Calculated properties

With r2SCAN + spin-orbit coupling, we obtain for electrons in Zn2In2S5 [R3m, #160] (remark: The undoped crystal's own electrons and holes change the coefficient by 10 μV/K or more up to 10¹⁸ per cm³ at 600 K and up to 10¹⁹ at 900 K, and the second set's often at heavier doping and lower temperature too. Those values hang on the gap, and on giving electrons and holes the same relaxation time. r2SCAN usually makes a gap too narrow. HSE06 gives these bands a gap of 0.85 eV) an absolute Seebeck coefficient S(T = 900 K) at doping level N = 1e+18 cm⁻³ of -137 uV/K, an absolute Seebeck coefficient S(T = 900 K) at doping level N = 1e+19 cm⁻³ of -196 uV/K and an absolute Seebeck coefficient S(T = 900 K) at doping level N = 1e+20 cm⁻³ of -99 uV/K.
Calculations on holes in Na2GeS3 [P2_1/c, #14] with r2SCAN + spin-orbit coupling yield an absolute Seebeck coefficient S(T = 900 K) at doping level N = 1e+18 cm⁻³ of 718 uV/K, an absolute Seebeck coefficient S(T = 900 K) at doping level N = 1e+19 cm⁻³ of 520 uV/K, an absolute Seebeck coefficient S(T = 900 K) at doping level N = 1e+20 cm⁻³ of 325 uV/K and an absolute Seebeck coefficient S(T = 900 K) at doping level N = 1e+21 cm⁻³ of 148 uV/K.
With r2SCAN + spin-orbit coupling, we obtain for holes in Cu3Mg2SbO6 [R-3c, #167] (remark: The undoped crystal's own electrons and holes change the coefficient by 10 μV/K or more up to 10¹⁸ per cm³ at 900 K, and the second set's often at heavier doping and lower temperature too. Those values hang on the gap, and on giving electrons and holes the same relaxation time. r2SCAN usually makes a gap too narrow. HSE06 gives these bands a gap of 2.50 eV) an absolute Seebeck coefficient S(T = 900 K) at doping level N = 1e+18 cm⁻³ of 866 uV/K, an absolute Seebeck coefficient S(T = 900 K) at doping level N = 1e+19 cm⁻³ of 692 uV/K, an absolute Seebeck coefficient S(T = 900 K) at doping level N = 1e+20 cm⁻³ of 494 uV/K and an absolute Seebeck coefficient S(T = 900 K) at doping level N = 1e+21 cm⁻³ of 293 uV/K.
With HSE06 + spin-orbit coupling, we obtain for electrons in KSr(CO3)F [P-6m2, #187] an absolute Seebeck coefficient S(T = 900 K) at doping level N = 1e+18 cm⁻³ of -573 uV/K, an absolute Seebeck coefficient S(T = 900 K) at doping level N = 1e+19 cm⁻³ of -375 uV/K and an absolute Seebeck coefficient S(T = 900 K) at doping level N = 1e+20 cm⁻³ of -188 uV/K.
Calculations on electrons in inverse perovskite Sr3GeO [Pnma, #62] with r2SCAN + spin-orbit coupling (remark: The undoped crystal's own electrons and holes change the coefficient by 10 μV/K or more up to 10¹⁸ per cm³ at 600 K and up to 10¹⁹ at 900 K, and the second set's often at heavier doping and lower temperature too. Those values hang on the gap, and on giving electrons and holes the same relaxation time. r2SCAN usually makes a gap too narrow. HSE06 gives these bands a gap of 0.70 eV) yield an absolute Seebeck coefficient S(T = 900 K) at doping level N = 1e+18 cm⁻³ of -144 uV/K, an absolute Seebeck coefficient S(T = 900 K) at doping level N = 1e+19 cm⁻³ of -337 uV/K and an absolute Seebeck coefficient S(T = 900 K) at doping level N = 1e+20 cm⁻³ of -184 uV/K.
Calculations on holes in polar orthorhombic ZrO2 with r2SCAN + spin-orbit coupling yield an absolute Seebeck coefficient S(T = 900 K) at doping level N = 1e+18 cm⁻³ of 826 uV/K, an absolute Seebeck coefficient S(T = 900 K) at doping level N = 1e+19 cm⁻³ of 627 uV/K, an absolute Seebeck coefficient S(T = 900 K) at doping level N = 1e+20 cm⁻³ of 430 uV/K and an absolute Seebeck coefficient S(T = 900 K) at doping level N = 1e+21 cm⁻³ of 242 uV/K.
Calculations on holes in CuBe2GaS4 [I-42m, #121] with r2SCAN + spin-orbit coupling yield an absolute Seebeck coefficient S(T = 900 K) at doping level N = 1e+18 cm⁻³ of 795 uV/K, an absolute Seebeck coefficient S(T = 900 K) at doping level N = 1e+19 cm⁻³ of 596 uV/K, an absolute Seebeck coefficient S(T = 900 K) at doping level N = 1e+20 cm⁻³ of 399 uV/K and an absolute Seebeck coefficient S(T = 900 K) at doping level N = 1e+21 cm⁻³ of 211 uV/K.
Calculations on electrons in Ba3Zn6Si4TeO20 [C2/m, #12] with HSE06 + spin-orbit coupling yield an absolute Seebeck coefficient S(T = 900 K) at doping level N = 1e+18 cm⁻³ of -529 uV/K, an absolute Seebeck coefficient S(T = 900 K) at doping level N = 1e+19 cm⁻³ of -333 uV/K and an absolute Seebeck coefficient S(T = 900 K) at doping level N = 1e+20 cm⁻³ of -150 uV/K.
With r2SCAN + spin-orbit coupling, we obtain for holes in Tl2HgSnSe4 [I-42m] (remark: The undoped crystal's own electrons and holes change the coefficient by 10 μV/K or more up to 10¹⁹ per cm³ at 900 K, and the second set's often at heavier doping and lower temperature too. Those values hang on the gap, and on giving electrons and holes the same relaxation time. r2SCAN usually makes a gap too narrow. HSE06 gives these bands a gap of 0.91 eV) an absolute Seebeck coefficient S(T = 900 K) at doping level N = 1e+18 cm⁻³ of 171 uV/K, an absolute Seebeck coefficient S(T = 900 K) at doping level N = 1e+19 cm⁻³ of 356 uV/K, an absolute Seebeck coefficient S(T = 900 K) at doping level N = 1e+20 cm⁻³ of 180 uV/K and an absolute Seebeck coefficient S(T = 900 K) at doping level N = 1e+21 cm⁻³ of 56 uV/K.
With r2SCAN + spin-orbit coupling, we obtain for holes in Lu2Si2O7 [P43212] (remark: The holes are so heavy that they may hop rather than move in bands, which the calculation assumes) an absolute Seebeck coefficient S(T = 900 K) at doping level N = 1e+18 cm⁻³ of 874 uV/K, an absolute Seebeck coefficient S(T = 900 K) at doping level N = 1e+19 cm⁻³ of 676 uV/K, an absolute Seebeck coefficient S(T = 900 K) at doping level N = 1e+20 cm⁻³ of 477 uV/K and an absolute Seebeck coefficient S(T = 900 K) at doping level N = 1e+21 cm⁻³ of 278 uV/K.
With r2SCAN + spin-orbit coupling, we obtain for electrons in Y2Si(PO4)2(P2O7) [P21212] an absolute Seebeck coefficient S(T = 900 K) at doping level N = 1e+18 cm⁻³ of -558 uV/K, an absolute Seebeck coefficient S(T = 900 K) at doping level N = 1e+19 cm⁻³ of -361 uV/K, an absolute Seebeck coefficient S(T = 900 K) at doping level N = 1e+20 cm⁻³ of -175 uV/K and an absolute Seebeck coefficient S(T = 900 K) at doping level N = 1e+21 cm⁻³ of -36 uV/K.
Calculations on holes in BaSe3 [P-42_1m, #113] with r2SCAN + spin-orbit coupling (remark: The undoped crystal's own electrons and holes change the coefficient by 10 μV/K or more up to 10¹⁸ per cm³ at 900 K, and the second set's often at heavier doping and lower temperature too. Those values hang on the gap, and on giving electrons and holes the same relaxation time. r2SCAN usually makes a gap too narrow. HSE06 gives these bands a gap of 1.85 eV) yield an absolute Seebeck coefficient S(T = 900 K) at doping level N = 1e+18 cm⁻³ of 766 uV/K, an absolute Seebeck coefficient S(T = 900 K) at doping level N = 1e+19 cm⁻³ of 612 uV/K, an absolute Seebeck coefficient S(T = 900 K) at doping level N = 1e+20 cm⁻³ of 415 uV/K and an absolute Seebeck coefficient S(T = 900 K) at doping level N = 1e+21 cm⁻³ of 221 uV/K.
Calculations on holes in Ba3Bi2TeO9 [P-3c1, #165] with r2SCAN + spin-orbit coupling yield an absolute Seebeck coefficient S(T = 900 K) at doping level N = 1e+18 cm⁻³ of 732 uV/K, an absolute Seebeck coefficient S(T = 900 K) at doping level N = 1e+19 cm⁻³ of 534 uV/K, an absolute Seebeck coefficient S(T = 900 K) at doping level N = 1e+20 cm⁻³ of 335 uV/K and an absolute Seebeck coefficient S(T = 900 K) at doping level N = 1e+21 cm⁻³ of 137 uV/K.
With HSE06 + spin-orbit coupling, we obtain for holes in α-BiB3O6 an absolute Seebeck coefficient S(T = 900 K) at doping level N = 1e+18 cm⁻³ of 755 uV/K, an absolute Seebeck coefficient S(T = 900 K) at doping level N = 1e+19 cm⁻³ of 557 uV/K, an absolute Seebeck coefficient S(T = 900 K) at doping level N = 1e+20 cm⁻³ of 359 uV/K and an absolute Seebeck coefficient S(T = 900 K) at doping level N = 1e+21 cm⁻³ of 170 uV/K.
Calculations on holes in C18H15AgN4O4 [P-1] with r2SCAN + spin-orbit coupling (remark: The holes are so heavy that they may hop rather than move in bands, which the calculation assumes) yield an absolute Seebeck coefficient S(T = 900 K) at doping level N = 1e+18 cm⁻³ of 728 uV/K, an absolute Seebeck coefficient S(T = 900 K) at doping level N = 1e+19 cm⁻³ of 529 uV/K, an absolute Seebeck coefficient S(T = 900 K) at doping level N = 1e+20 cm⁻³ of 329 uV/K and an absolute Seebeck coefficient S(T = 900 K) at doping level N = 1e+21 cm⁻³ of 115 uV/K.
Calculations on electrons in MgHfWO6 [P4_2nm, #102] with r2SCAN + spin-orbit coupling yield an absolute Seebeck coefficient S(T = 900 K) at doping level N = 1e+18 cm⁻³ of -794 uV/K, an absolute Seebeck coefficient S(T = 900 K) at doping level N = 1e+19 cm⁻³ of -596 uV/K, an absolute Seebeck coefficient S(T = 900 K) at doping level N = 1e+20 cm⁻³ of -397 uV/K and an absolute Seebeck coefficient S(T = 900 K) at doping level N = 1e+21 cm⁻³ of -200 uV/K.
With HSE06 + spin-orbit coupling, we obtain for holes in wurtzite-stannite Cu2HgSiSe4 an absolute Seebeck coefficient S(T = 900 K) at doping level N = 1e+18 cm⁻³ of 660 uV/K, an absolute Seebeck coefficient S(T = 900 K) at doping level N = 1e+19 cm⁻³ of 490 uV/K, an absolute Seebeck coefficient S(T = 900 K) at doping level N = 1e+20 cm⁻³ of 299 uV/K and an absolute Seebeck coefficient S(T = 900 K) at doping level N = 1e+21 cm⁻³ of 136 uV/K.
With r2SCAN + spin-orbit coupling, we obtain for electrons in Ag3SeO3F3 [R3] (remark: The undoped crystal's own electrons and holes change the coefficient by 10 μV/K or more up to 10¹⁹ per cm³ at 300 K, up to 10²⁰ at 600 K and up to 10²⁰ at 900 K, and the second set's often at heavier doping and lower temperature too. Those values hang on the overlap, and on giving electrons and holes the same relaxation time. r2SCAN can close a real gap. HSE06 gives these bands a gap of 0.95 eV) an absolute Seebeck coefficient S(T = 900 K) at doping level N = 1e+18 cm⁻³ of -72 uV/K, an absolute Seebeck coefficient S(T = 900 K) at doping level N = 1e+19 cm⁻³ of -72 uV/K and an absolute Seebeck coefficient S(T = 900 K) at doping level N = 1e+20 cm⁻³ of -72 uV/K.
With HSE06 + spin-orbit coupling, we obtain for electrons in CuScSb2S5 [Cmc2_1, #36] an absolute Seebeck coefficient S(T = 900 K) at doping level N = 1e+18 cm⁻³ of -556 uV/K, an absolute Seebeck coefficient S(T = 900 K) at doping level N = 1e+19 cm⁻³ of -361 uV/K, an absolute Seebeck coefficient S(T = 900 K) at doping level N = 1e+20 cm⁻³ of -189 uV/K and an absolute Seebeck coefficient S(T = 900 K) at doping level N = 1e+21 cm⁻³ of -84 uV/K.
Calculations on electrons in SnSiSe4 [P-42c, #112] with HSE06 + spin-orbit coupling yield an absolute Seebeck coefficient S(T = 900 K) at doping level N = 1e+18 cm⁻³ of -474 uV/K, an absolute Seebeck coefficient S(T = 900 K) at doping level N = 1e+19 cm⁻³ of -285 uV/K and an absolute Seebeck coefficient S(T = 900 K) at doping level N = 1e+20 cm⁻³ of -131 uV/K.
With HSE06 + spin-orbit coupling, we obtain for electrons in La11Y5O24 [C2, #5] an absolute Seebeck coefficient S(T = 900 K) at doping level N = 1e+18 cm⁻³ of -573 uV/K, an absolute Seebeck coefficient S(T = 900 K) at doping level N = 1e+19 cm⁻³ of -376 uV/K, an absolute Seebeck coefficient S(T = 900 K) at doping level N = 1e+20 cm⁻³ of -189 uV/K and an absolute Seebeck coefficient S(T = 900 K) at doping level N = 1e+21 cm⁻³ of -37 uV/K.
With r2SCAN + spin-orbit coupling, we obtain for electrons in LaMg2TaN4 [Pmn2_1, #31] an absolute Seebeck coefficient S(T = 900 K) at doping level N = 1e+18 cm⁻³ of -568 uV/K, an absolute Seebeck coefficient S(T = 900 K) at doping level N = 1e+19 cm⁻³ of -371 uV/K, an absolute Seebeck coefficient S(T = 900 K) at doping level N = 1e+20 cm⁻³ of -186 uV/K and an absolute Seebeck coefficient S(T = 900 K) at doping level N = 1e+21 cm⁻³ of -82 uV/K.
Calculations on electrons in AgTiF5 [Immm, #71] with HSE06 + spin-orbit coupling yield an absolute Seebeck coefficient S(T = 900 K) at doping level N = 1e+18 cm⁻³ of -833 uV/K, an absolute Seebeck coefficient S(T = 900 K) at doping level N = 1e+19 cm⁻³ of -634 uV/K, an absolute Seebeck coefficient S(T = 900 K) at doping level N = 1e+20 cm⁻³ of -436 uV/K and an absolute Seebeck coefficient S(T = 900 K) at doping level N = 1e+21 cm⁻³ of -242 uV/K.
With HSE06 + spin-orbit coupling, we obtain for holes in BiRe2O6 [C2/c, #15] an absolute Seebeck coefficient S(T = 900 K) at doping level N = 1e+18 cm⁻³ of -8 uV/K, an absolute Seebeck coefficient S(T = 900 K) at doping level N = 1e+19 cm⁻³ of -8 uV/K, an absolute Seebeck coefficient S(T = 900 K) at doping level N = 1e+20 cm⁻³ of -8 uV/K and an absolute Seebeck coefficient S(T = 900 K) at doping level N = 1e+21 cm⁻³ of -10 uV/K.